{"compound": "V₂O₃", "space_group": "P1̄, triclinic", "method": "r²SCAN+U", "energy above hull (E_hull) [meV per atom]": 33, "ρ_calc [g/cm^3]": 5.09, "experimental value": "V2O3 (corundum type, R-3c): density = 4.95 g/cm³"}
{"compound": "CrS₆F₂", "space_group": "C2/m, monoclinic", "method": "r²SCAN+rVV10", "energy above hull (E_hull) [meV per atom]": 314, "cohesive energy (E_coh) [eV atom⁻¹]": 3.38, "ρ_calc [g/cm^3]": 2.81}
{"compound": "AlInSe₃", "space_group": "P6₁, hexagonal", "method": "r²SCAN+rVV10", "energy above hull (E_hull) [meV per atom]": 0.0, "cohesive energy (E_coh) [eV atom⁻¹]": 3.75, "ρ_calc [g/cm^3]": 4.74}
{"compound": "VBaLiCl₆", "space_group": "P312, trigonal", "method": "r²SCAN+U+rVV10", "energy above hull (E_hull) [meV per atom]": 53, "ρ_calc [g/cm^3]": 2.86}
{"compound": "SnK₂GeCl₆", "space_group": "R3, rhombohedral", "method": "r²SCAN+rVV10", "energy above hull (E_hull) [meV per atom]": 56, "cohesive energy (E_coh) [eV atom⁻¹]": 3.28, "ρ_calc [g/cm^3]": 2.56, "formation energy E_f calculated with spin–orbit coupling (SOC) [eV atom⁻¹]": -1.556}
{"compound": "alpha-LiAlH4", "space_group": "P21/c", "method": "DFT (r2SCAN)", "energy above hull (E_hull) [meV per atom]": 28, "cohesive energy (E_coh) [eV atom⁻¹]": 2.62, "ρ_calc [g/cm^3]": 0.94, "experimental value": "cohesive energy = 1472.7 kJ/mol (298.15 K, atomisation enthalpy at 298 K), density = 0.92 g/cm³ (monoclinic, 298 K)"}
{"compound": "C4H8CdO6", "space_group": "P21/c", "method": "r²SCAN+rVV10", "energy above hull (E_hull) [meV per atom]": 73, "cohesive energy (E_coh) [eV atom⁻¹]": 4.45, "ρ_calc [g/cm^3]": 2.42}
{"compound": "C₁₁H₉F₃N₂O₃", "space_group": "P1̄, triclinic", "method": "r²SCAN+rVV10", "energy above hull (E_hull) [meV per atom]": 389, "cohesive energy (E_coh) [eV atom⁻¹]": 4.90, "ρ_calc [g/cm^3]": 1.67}